Computed values

La2NiCu (P4/mmm) by SevenNet-0 (machine-learned potential) → conventional cell volume 90.94 Å³, number of formula units Z 1
body-centered cubic V by PBEsol → conventional cell volume (2 atoms) 26.11 Å³
Hf2Ti4N5 (C2/m) by r2SCAN → conventional cell volume 245.1 Å³, number of atoms in the cell 22
Sc3B4S (P-6m2) by r2SCAN → conventional cell volume (Z = 1) 94.40 Å³
luzonite-type In3GaAs4 (P-43m) by PET-MAD-S 1.6 (machine-learned potential) → conventional cell volume 215.7 Å³, number of formula units Z 1, volume per atom 26.96 Å³
hcp Tc (P63/mmc) by optB86b-vdW → conventional cell volume 28.46 Å³, number of atoms in the cell 2, volume per atom 14.23 Å³
FePd3 (P4/mmm) by PBEsol → conventional cell volume 55.87 Å³, number of formula units Z 1
Ba2(HF)3(AsF6)(BF4)2F (P63/mmc) by r2SCAN → conventional cell volume (Z = 2) 723.3 Å³, volume per atom 13.91 Å³
Ag5Sn2 (P4/mmm) by HSE06 → conventional cell volume 145.2 Å³, number of formula units Z 1, volume per atom 20.74 Å³
TiSi3O8 (C222) by rigid-ion Morse (force field) (remark: doubtful: it relaxed to a cell whose proportions differ from the given one's by over 8%) → conventional cell volume 230.7 Å³, number of formula units Z 2, volume per atom 9.613 Å³
FeRuPd2Ni4B4 (Amm2) by r2SCAN → conventional cell volume 237.9 Å³, number of formula units Z 2, volume per atom 9.913 Å³
Hf4AgZnGa6 (C2/m) by PBEsol → conventional cell volume (24 atoms) 399.3 Å³
In2Ga2AlN5 (R3m) by GFN1-xTB (tight binding) → conventional cell volume (hexagonal axes) 433.4 Å³, number of atoms in the cell 30
RbKHgSb (P-6m2) by PET-OMAD-S (machine-learned potential) → conventional cell volume (Z = 2) 291.4 Å³
MgAu (Fd-3m) by PBE → conventional cell volume 291.0 Å³, number of formula units Z 8
Ge3Si7 (Imm2) by GFN1-xTB (tight binding) → conventional cell volume 452.3 Å³, number of formula units Z 2
C19H15ClN4O (Cc) by r2SCAN+rVV10 → conventional cell volume (Z = 4) 1611 Å³
Hf4Ir4Co2Ni2Al3Ga (Fmm2) by PBEsol → conventional cell volume (64 atoms) 932.6 Å³, volume per atom 14.57 Å³
Cs2MnWN4 (Cm) by r2SCAN → conventional cell volume (32 atoms) 608.6 Å³
Ni2Pd5 (C2/m) by MACE-MPA-0 (machine-learned potential) → conventional cell volume (14 atoms) 199.6 Å³
Ti2CN (I41/amd) by PET-OMat-S (machine-learned potential) → conventional cell volume 158.3 Å³, number of atoms in the cell 16, volume per atom 9.893 Å³
C7H8N2O3S (P-1) by r2SCAN+rVV10 → conventional cell volume 392.3 Å³, number of formula units Z 2
NaNi7Bi (P4/nmm) by r2SCAN+rVV10 → conventional cell volume 268.2 Å³, number of formula units Z 2
MoB4 (Immm) by r2SCAN → conventional cell volume (10 atoms) 84.91 Å³